Simulation summary

With vdW-DF-cx, we obtain for Li2PdCl6 (C2/m) a cell volume V of 383.4 Å³ and a number of formula units Z of 2.
Calculations on NaNbS$_{2}$ (#187) with PBEsol yield a unit-cell volume of 70.22 Å³ and a number of atoms in the cell of 4.
Calculations on skutterudite EuOs$_{4}$Sb$_{12}$ with r²SCAN yield a unit cell volume (34 atoms) of 823.1 Å³ and a volume per atom of 24.21 Å³.
With r²SCAN, we obtain for KHgAs (#129) a volume of the unit cell of 168.7 Å³ and a number of atoms in the cell of 6.
Calculations on perovskite BaZrS$_{3}$ (#62) with r²SCAN yield a cell volume V of 495.6 Å³ and a number of atoms in the cell of 20.
Calculations on MgZnTe$_{2}$ (#156) with PET-OMat-S (machine-learned potential) yield a unit-cell volume of 128.3 Å³, a number of formula units Z of 1 and a volume per atom of 32.07 Å³.
Calculations on SnO$_{2}$ (#139) with PBEsol yield a cell volume of 706.0 Å³, a number of formula units Z of 8 and a volume per atom of 29.42 Å³.
With r²SCAN, we obtain for Mg$_{8}$Ir$_{2}$Bi (#8) a volume of the conventional unit cell of 435.6 Å³, a number of formula units Z of 2 and a volume per atom of 19.80 Å³.
With PBE0, we obtain for pyrite FeS$_{2}$ (#205) a unit cell volume (12 atoms) of 159.6 Å³.
Calculations on KBaHf$_{2}$O$_{6}$ (#225) with GAM yield a unit-cell volume (40 atoms) of 590.3 Å³.
With PET-OMat-S (machine-learned potential), we obtain for ScNaSnS$_{4}$ (#74) a unit cell volume (28 atoms) of 672.0 Å³.
Calculations on Ta$_{2}$VN$_{3}$ (#190) with PBEsol yield a volume of the unit cell of 126.4 Å³ and a number of formula units Z of 2.
Calculations on Ca$_{3}$Ag$_{4}$Si$_{3}$ (#38) with r²SCAN yield a unit cell volume of 814.8 Å³ and a number of formula units Z of 4.
Calculations on Zn6S3Se2Te (P4/mmm) with PBE yield a unit cell volume (Z = 1) of 227.5 Å³.
With r²SCAN+rVV10, we obtain for Mn(NH3)S (P-1) a unit cell volume of 149.8 Å³ and a number of atoms in the cell of 12.
Calculations on RhScAl$_{2}$S$_{6}$ (#148) with vdW-DF2 yield a cell volume V (hexagonal axes) of 601.4 Å³, a number of atoms in the cell of 30 and a volume per atom of 20.05 Å³.
With r²SCAN+D4, we obtain for CuBi$_{2}$Sb$_{2}$ (#166) a unit cell volume (hexagonal axes, Z = 3) of 416.4 Å³.
With LDA, we obtain for CaPd$_{2}$P$_{2}$ (#123) a cell volume V (Z = 1) of 80.36 Å³ and a volume per atom of 16.07 Å³.
Calculations on KBa$_{2}$P (#166) with r²SCAN yield a unit cell volume (hexagonal axes) of 681.8 Å³ and a number of atoms in the cell of 12.
With r²SCAN, we obtain for LaAuO$_{2}$ (#194) a unit cell volume (8 atoms) of 154.9 Å³ and a volume per atom of 19.36 Å³.
Calculations on Sc6MnBi2 (P-62m) with r²SCAN yield a conventional cell volume of 214.0 Å³ and a number of atoms in the cell of 9.
With PET-OMAD-S (machine-learned potential), we obtain for rammelsbergite (NiAs2) (Pnnm) a conventional cell volume (Z = 2) of 96.41 Å³.
Calculations on WMoRu2 (Pmm2) with SCAN yield a conventional cell volume of 57.88 Å³ and a number of formula units Z of 1.
With N12, we obtain for D022 VNi$_{3}$ a cell volume of 86.38 Å³ and a number of atoms in the cell of 8.